Calculated properties

According to r²SCAN+U, AlVAsO6 in P42nm has an electrons per atom (filled shells, Al 3p) of 0.6, a band centre from the valence band top (filled shells, Al 3p) of -4.90 eV, an electrons per atom (filled shells, V 3d) of 2.9, a band centre from the valence band top (filled shells, V 3d) of -2.86 eV, an electrons per atom (filled shells, As 4s) of 0.7 and a band centre from the valence band top (filled shells, As 4s) of -10.18 eV.
According to r2SCAN, RbGeON in Pca2$_{1}$ has an electrons per atom (filled shells, O 2p) of 5.2, a band centre from the valence band top (filled shells, O 2p) of -1.51 eV, an electrons per atom (filled shells, N 2p) of 4.4 and a band centre from the valence band top (filled shells, N 2p) of -2.87 eV.
According to r²SCAN+rVV10, K$_{4}$Pu$_{3}$ZrS$_{8}$ in R$\bar{3}$m has an electrons per atom (filled shells, S 3p) of 4.8 and a band centre from the Fermi level (filled shells, S 3p) of -3.86 eV.
According to r2SCAN, Ag5Zn5Ga2 in C2/m has an electrons per atom (filled shells, Ag 4d) of 9.8, a band centre from the Fermi level (filled shells, Ag 4d) of -5.52 eV, an electrons per atom (filled shells, Zn 3d) of 10, a band centre from the Fermi level (filled shells, Zn 3d) of -7.96 eV, an electrons per atom (filled shells, Ga 4s) of 1.6 and a band centre from the Fermi level (filled shells, Ga 4s) of -6.66 eV.
According to r2SCAN, Bi10O12(SeO4)3 in C2 has an electrons per atom (filled shells, Bi 6s) of 1.8, a band centre from the valence band top (filled shells, Bi 6s) of -7.92 eV, an electrons per atom (filled shells, Bi 6p) of 1.3, a band centre from the valence band top (filled shells, Bi 6p) of -3.25 eV, an electrons per atom (filled shells, Se 4p) of 1.4 and a band centre from the valence band top (filled shells, Se 4p) of -5.97 eV.
At the r2SCAN level, Pt$_{3}$Sn$_{4}$ in R$\bar{3}$m shows an electrons per atom (filled shells, Pt 5d) of 9.0, a band centre from the Fermi level (filled shells, Pt 5d) of -3.83 eV, an electrons per atom (filled shells, Sn 5s) of 1.5, a band centre from the Fermi level (filled shells, Sn 5s) of -7.61 eV, an electrons per atom (filled shells, Sn 5p) of 2.5 and a band centre from the Fermi level (filled shells, Sn 5p) of -3.91 eV.
According to r2SCAN, Y4PtGa3 in Pmm2 has an electrons per atom (filled shells, Y 4d) of 1.9, a band centre from the Fermi level (filled shells, Y 4d) of -1.81 eV, an electrons per atom (filled shells, Pt 5d) of 8.9, a band centre from the Fermi level (filled shells, Pt 5d) of -3.43 eV, an electrons per atom (filled shells, Ga 4s) of 1.1 and a band centre from the Fermi level (filled shells, Ga 4s) of -6.27 eV.
According to r²SCAN+rVV10, BaTiSe$_{3}$ in C222$_{1}$ has an electrons per atom (filled shells, Ba 5p) of 6.0, a band centre from the Fermi level (filled shells, Ba 5p) of -13.40 eV, an electrons per atom (filled shells, Ti 3d) of 2.7, a band centre from the Fermi level (filled shells, Ti 3d) of -2.78 eV, an electrons per atom (filled shells, Se 4p) of 4.8 and a band centre from the Fermi level (filled shells, Se 4p) of -2.66 eV.
According to r2SCAN, SrWO$_{4}$ in P2$_{1}$/c has an electrons per atom (filled shells, W 5d) of 3.2, a band centre from the valence band top (filled shells, W 5d) of -3.29 eV, an electrons per atom (filled shells, O 2p) of 4.9 and a band centre from the valence band top (filled shells, O 2p) of -1.70 eV.
At the r2SCAN level, CaSO3 in P21/c shows an electrons per atom (filled shells, S 3p) of 2.1, a band centre from the valence band top (filled shells, S 3p) of -5.45 eV, an electrons per atom (filled shells, O 2p) of 5.0 and a band centre from the valence band top (filled shells, O 2p) of -3.60 eV.
According to r2SCAN, BaAg$_{2}$In in P6$_{3}$/mmc has an electrons per atom (filled shells, In 5p) of 3.0 and a band centre from the Fermi level (filled shells, In 5p) of -1.95 eV.
At the r2SCAN level, AgIn$_{6}$Sn in P$\bar{1}$ shows an electrons per atom (filled shells, Ag 4d) of 9.7, a band centre from the Fermi level (filled shells, Ag 4d) of -5.45 eV, an electrons per atom (filled shells, In 5s) of 1.3, a band centre from the Fermi level (filled shells, In 5s) of -5.02 eV, an electrons per atom (filled shells, In 5p) of 1.8 and a band centre from the Fermi level (filled shells, In 5p) of -3.17 eV.
According to r2SCAN, BaBOF$_{3}$ in P2$_{1}$/c has an electrons per atom (filled shells, Ba 5p) of 5.9, a band centre from the valence band top (filled shells, Ba 5p) of -9.21 eV, an electrons per atom (filled shells, B 2p) of 0.9, a band centre from the valence band top (filled shells, B 2p) of -5.27 eV, an electrons per atom (filled shells, O 2p) of 5.0 and a band centre from the valence band top (filled shells, O 2p) of -2.14 eV.
At the r2SCAN level, Rb$_{3}$KAg$_{2}$H$_{6}$ in P$\bar{3}$m1 shows an electrons per atom (filled shells, H 1s) of 1.5 and a band centre from the valence band top (filled shells, H 1s) of -1.83 eV.
At the r2SCAN level, Cu$_{6}$Zn$_{2}$Al in C2/m shows an electrons per atom (filled shells, Cu 3d) of 9.8, a band centre from the Fermi level (filled shells, Cu 3d) of -3.38 eV, an electrons per atom (filled shells, Zn 3d) of 10, a band centre from the Fermi level (filled shells, Zn 3d) of -7.85 eV, an electrons per atom (filled shells, Al 3p) of 3.1 and a band centre from the Fermi level (filled shells, Al 3p) of -4.18 eV.
According to r2SCAN, YNi4Sn in F-43m has an electrons per atom (filled shells, Sn 5p) of 2.9 and a band centre from the Fermi level (filled shells, Sn 5p) of -3.96 eV.
At the r2SCAN level, Sc$_{2}$TiZnO in P4/mmm shows an electrons per atom (filled shells, Sc 3d) of 2.0, a band centre from the Fermi level (filled shells, Sc 3d) of -1.97 eV, an electrons per atom (filled shells, Ti 3d) of 3.0, a band centre from the Fermi level (filled shells, Ti 3d) of -1.46 eV, an electrons per atom (filled shells, Zn 3d) of 9.9 and a band centre from the Fermi level (filled shells, Zn 3d) of -7.05 eV.
According to r2SCAN, La$_{7}$Ir$_{5}$In$_{6}$Ge$_{3}$ in P$\bar{6}$ has an electrons per atom (filled shells, Ge 4p) of 2.9 and a band centre from the Fermi level (filled shells, Ge 4p) of -2.50 eV.
At the r2SCAN level, cubic ErCu4Ag in F-43m, No. 216 shows an electrons per atom (filled shells, Er 5d) of 2.6, a band centre from the Fermi level (filled shells, Er 5d) of -2.76 eV, an electrons per atom (filled shells, Cu 3d) of 9.7, a band centre from the Fermi level (filled shells, Cu 3d) of -3.14 eV, an electrons per atom (filled shells, Ag 4d) of 9.8 and a band centre from the Fermi level (filled shells, Ag 4d) of -5.15 eV.
According to r2SCAN, Tl$_{3}$Al$_{2}$(PO$_{4}$)$_{3}$ in Pnma has an electrons per atom (filled shells, P 3p) of 1.1, a band centre from the valence band top (filled shells, P 3p) of -5.35 eV, an electrons per atom (filled shells, O 2p) of 5.1 and a band centre from the valence band top (filled shells, O 2p) of -2.98 eV.
According to r2SCAN, TaAuZn in P4/nmm has an electrons per atom (filled shells, Ta 5d) of 4.0, a band centre from the Fermi level (filled shells, Ta 5d) of -2.27 eV, an electrons per atom (filled shells, Au 5d) of 9.6, a band centre from the Fermi level (filled shells, Au 5d) of -5.46 eV, an electrons per atom (filled shells, Zn 3d) of 10 and a band centre from the Fermi level (filled shells, Zn 3d) of -8.02 eV.
At the r2SCAN level, triclinic SrRuF6 in P-1, No. 2 shows an electrons per atom (filled shells, Ru 4d) of 5.6, a band centre from the valence band top (filled shells, Ru 4d) of -4.02 eV, an electrons per atom (filled shells, F 2p) of 5.6 and a band centre from the valence band top (filled shells, F 2p) of -4.78 eV.
According to r2SCAN, Na$_{3}$Al(HPO$_{4}$)(PO$_{4}$)(OH) in C2/m has an electrons per atom (filled shells, O 2p) of 5.1 and a band centre from the valence band top (filled shells, O 2p) of -3.02 eV.
According to r2SCAN, YbMg2Cu9 in P63/mmc has an electrons per atom (filled shells, Yb 5d) of 2.3, a band centre from the Fermi level (filled shells, Yb 5d) of -3.59 eV, an electrons per atom (filled shells, Yb 4f) of 13.7, a band centre from the Fermi level (filled shells, Yb 4f) of -0.36 eV, an electrons per atom (filled shells, Cu 3d) of 9.8 and a band centre from the Fermi level (filled shells, Cu 3d) of -3.22 eV.
According to r²SCAN+rVV10, Cs$_{2}$HgSn$_{3}$Br$_{8}$ in R3m has an electrons per atom (filled shells, Sn 5p) of 1.4, an electrons per atom (filled shells, Br 4p) of 5.5 and a band centre from the valence band top (filled shells, Br 4p) of -2.21 eV.
According to r2SCAN, Hf$_{2}$NbGe in P4/mmm has an electrons per atom (filled shells, Ge 4p) of 3.0 and a band centre from the Fermi level (filled shells, Ge 4p) of -2.92 eV.
At the r2SCAN level, Pd$_{6}$ZnAs$_{2}$ in C2/m shows an electrons per atom (filled shells, As 4p) of 3.4 and a band centre from the Fermi level (filled shells, As 4p) of -4.77 eV.
According to r2SCAN, MgFeP in P4/nmm has an electrons per atom (filled shells, Fe 3d) of 6.8, a band centre from the Fermi level (filled shells, Fe 3d) of -3.06 eV, an electrons per atom (filled shells, P 3p) of 4.6 and a band centre from the Fermi level (filled shells, P 3p) of -4.33 eV.
At the r2SCAN level, La5O4(TeO3)2Br3 in C2/m shows an electrons per atom (filled shells, Te 5p) of 1.9, a band centre from the valence band top (filled shells, Te 5p) of -4.06 eV, an electrons per atom (filled shells, Br 4p) of 5.5, a band centre from the valence band top (filled shells, Br 4p) of -0.89 eV, an electrons per atom (filled shells, O 2p) of 4.8 and a band centre from the valence band top (filled shells, O 2p) of -1.76 eV.
At the r2SCAN level, Y$_{4}$Ni$_{10}$Ga$_{21}$ in C2/m shows an electrons per atom (filled shells, Ga 4p) of 2.2 and a band centre from the Fermi level (filled shells, Ga 4p) of -3.82 eV.
At the r2SCAN level, Sc$_{2}$OsTl in P4/mmm shows an electrons per atom (filled shells, Tl 6p) of 2.4 and a band centre from the Fermi level (filled shells, Tl 6p) of -2.58 eV.
According to r²SCAN+rVV10, Rb$_{3}$MgCl$_{5}$ in I4/mcm has an electrons per atom (filled shells, Rb 4p) of 6.0, a band centre from the valence band top (filled shells, Rb 4p) of -8.84 eV, an electrons per atom (filled shells, Cl 3p) of 5.8 and a band centre from the valence band top (filled shells, Cl 3p) of -1.45 eV.